Within DFT (PBE), Au7In3Sn2Bi3 in P3m1 is found to have a conventional cell volume (15 atoms) of 379.0 Å³.

trigonal lithium scandium selenide LiScSe2 in No. 164 was studied in rSCAN, where its conventional cell volume (Z = 1) equals 82.59 Å³.